According to r2SCAN with HSE06 band edges, a missing zinc atom in monoclinic AgZnGaS3 (space group Cm) (in the growth that favours it most) (remark: further charges may be stable) has a formation energy with Fermi level at valence band top (charge -1) of 1.77 eV and a formation energy with Fermi level at valence band top (charge -2) of 2.64 eV.

At the r2SCAN+rVV10 with HSE06 band edges level, ThO2(111)/CaF2(111) shows a valence offset (film less substrate) of 2.60 eV and a conduction offset (film less substrate) of -0.861 eV.

According to WC, trigonal Sn4Pb (space group P-3m1) has a density of states within about 0.2 eV of the Fermi level of 0.521 states/eV per atom.

At the r²SCAN level, monoclinic CaZn4Ge2 (space group P2/m) shows an elastic constant (C11) of 156 GPa, an elastic constant (C12) of 17.8 GPa, an elastic constant (C13) of 44.2 GPa, an elastic constant (C22) of 148 GPa, an elastic constant (C23) of 41.2 GPa and an elastic constant (C33) of 139 GPa.

According to r²SCAN, orthorhombic Mg6Ag5Ga (space group Cmmm) has a reflectance (450 nm) of 83 %, a reflectance (550 nm) of 81 %, a reflectance (633 nm) of 80 % and a reflectance (650 nm) of 80 %.

At the r2SCAN with HSE06's shift level, amorphous Sb16Te69Se15 (remark: a learned potential made the glass) shows a refractive index at 1550 nm of 4.720.

According to r2SCAN+SOC, negative charge carriers (e⁻) in trigonal Mo3Te2S4 (space group P3m1) (remark: The undoped crystal's own electrons and holes change the coefficient by 10 μV/K or more up to 10²⁰ per cm³ at 300 K, up to 10²⁰ at 600 K and up to 10²¹ at 900 K, and the second set's often at heavier doping and lower temperature too. Those values, of which some even have their sign reversed, hang on the overlap, and on giving electrons and holes the same relaxation time. r2SCAN can close a real gap. HSE06 gives these bands no gap) has a Seebeck coefficient at 600 K (doping 1e+18 per cm³) of 0 μV/K, a Seebeck coefficient at 600 K (doping 1e+20 per cm³) of -13 μV/K and a Seebeck coefficient at 600 K (doping 1e+21 per cm³) of -44 μV/K.

According to r²SCAN, tetragonal NbRu (space group P4/mmm) has a field gradient Vzz (Nb) of -0.32 ×10²¹ V/m², a field gradient's asymmetry (Nb) of 0.00, a quadrupole coupling size (Nb) of 2.44 MHz, a highest NQR line (Nb) of 0.407 MHz, a field gradient Vzz (Ru) of -3.87 ×10²¹ V/m² and a field gradient's asymmetry (Ru) of 0.00.

According to r²SCAN, AlB3O6 (space group Pnma) has a net moment of 0.00 μB/atom.

At the r²SCAN level, ScMo2Mn9 (space group C2) shows a mean Bader charge (Sc) of 1.56 e, a mean Bader charge (Mo) of 0.06 e and a mean Bader charge (Mn) of -0.19 e.

At the PBEsol+SOC level, Hf3Cu4Ge2 (space group P-62m) shows a plasma energy of 2.3 eV, a root mean square Fermi speed of 0.28 ×10⁶ m/s, a coupling weighted logarithmic mean phonon energy of 14 meV, a coupling weighted root mean square phonon energy of 17 meV, a lambda times mean square phonon energy of 86 meV² and a phonon energy below which half of lambda lies of 15 meV.

At the r2SCAN+SOC level, negative charge carriers (e⁻) in rhombohedral zirconium(IV) sulfide (ZrS2) (space group R-3m) (remark: The undoped crystal's own electrons and holes change the coefficient by 10 μV/K or more up to 10¹⁸ per cm³ at 900 K, and the second set's often at heavier doping and lower temperature too. Those values hang on the gap, and on giving electrons and holes the same relaxation time. r2SCAN usually makes a gap too narrow. HSE06 gives these bands a gap of 1.62 eV) shows a Seebeck coefficient at 900 K (doping 1e+18 per cm³) of -643 μV/K, a Seebeck coefficient at 900 K (doping 1e+19 per cm³) of -521 μV/K, a Seebeck coefficient at 900 K (doping 1e+20 per cm³) of -326 μV/K and a Seebeck coefficient at 900 K (doping 1e+21 per cm³) of -151 μV/K.